* Ni3Ir (Pnma): r2SCAN unit cell volume 186.9 Å³, number of atoms in the cell 16
* elemental rhodium (Rh): rSCAN unit cell volume 55.41 Å³, number of atoms in the cell 4, volume per atom 13.85 Å³